Within r²SCAN, Be2NiS3 (P42/mmc, No. 131) is found to have a volume of the unit cell of 178.2 Å³ and a number of formula units Z of 2.
Within r²SCAN, Zn3BeS4 (Pmm2, No. 25) is found to have a volume of the conventional unit cell of 145.4 Å³ and a number of atoms in the cell of 8.
Within GGA-PBEsol, GeS (R3m, No. 160) is found to have a unit cell volume (hexagonal axes) of 115.0 Å³ and a number of atoms in the cell of 6.
Within MS-B86bl, Ba2CuO3 (Immm, No. 71) is found to have a volume of the unit cell (12 atoms) of 209.0 Å³.
Within GGA-PBEsol, TaRu3Al2 (P4/mmm, No. 123) is found to have a volume of the unit cell of 84.17 Å³ and a number of atoms in the cell of 6.
ZnGaON (P3m1, No. 156) was studied in r²SCAN+rVV10, where its cell volume V (4 atoms) equals 45.88 Å³.
Within PET-OMat-S (machine-learned potential), MnIn2O4 (Fd-3m) is found to have a unit-cell volume of 772.5 Å³ and a number of formula units Z of 8.
Zr5Ge2 (C2/c) was studied in r²SCAN, where its volume of the conventional unit cell equals 590.8 Å³ and its number of formula units Z equals 4.
SeO2 (Pmc21, No. 26) was studied in r²SCAN+D3(BJ), where its unit cell volume equals 168.2 Å³ and its number of atoms in the cell equals 12.
Within PBE+D3(BJ), TiSnS4 (P3m1, No. 156) is found to have a cell volume V of 123.6 Å³, a number of formula units Z of 1 and a volume per atom of 20.59 Å³.
Within r²SCAN, Sr2Ce4HfN8 (I4/mmm, No. 139) is found to have a volume of the unit cell (Z = 2) of 498.6 Å³.
Al2Ti2O7 (C2/m, No. 12) was studied in SevenNet-l3i5 (machine-learned potential), where its volume of the unit cell equals 258.2 Å³ and its number of formula units Z equals 2.
Within r²SCAN, Lu2Y3P4 (C2/m, No. 12) is found to have a volume of the unit cell (Z = 2) of 431.3 Å³.
Ba6MoWO12 (R-3, No. 148) was studied in PET-OMat-S (machine-learned potential), where its cell volume V (hexagonal axes) equals 1149 Å³, its number of atoms in the cell equals 60 and its volume per atom equals 19.16 Å³.
KGdH4 (Pnma, No. 62) was studied in r²SCAN, where its volume of the conventional unit cell equals 328.8 Å³ and its number of atoms in the cell equals 24.
MnCo2Fe8 (C2/m) was studied in MACE-MPA-0 (machine-learned potential), where its unit cell volume equals 257.9 Å³, its number of atoms in the cell equals 22 and its volume per atom equals 11.72 Å³.
CaAgAsO4 (Cmcm, No. 63) was studied in r²SCAN, where its volume of the conventional unit cell (28 atoms) equals 388.1 Å³ and its volume per atom equals 13.86 Å³.
BaMg2RhH8 (P42/mmc, No. 131) was studied in r²SCAN, where its volume of the conventional unit cell equals 263.3 Å³, its number of formula units Z equals 2 and its volume per atom equals 10.97 Å³.
Ti6ZnSi (Pm-3) was studied in HSEsol, where its volume of the conventional unit cell (8 atoms) equals 122.6 Å³.
TaMoRuRh5 (Amm2, No. 38) was studied in GGA-PBEsol, where its unit cell volume (Z = 2) equals 223.9 Å³.
BaMgSb2 (P21/m, No. 11) was studied in r²SCAN+rVV10, where its unit cell volume equals 259.2 Å³ and its number of atoms in the cell equals 8.
Within LDA, Al2In2AsSb3 (Amm2, No. 38) is found to have a cell volume V of 469.6 Å³, a number of formula units Z of 2 and a volume per atom of 29.35 Å³.
Within HSE, CuAuBi2Te6 (Cm, No. 8) is found to have a unit-cell volume of 669.1 Å³, a number of atoms in the cell of 20 and a volume per atom of 33.45 Å³.
Within PET-OMAD-S (machine-learned potential), CaPb3 (Pm-3m, No. 221) is found to have a unit cell volume (4 atoms) of 115.0 Å³.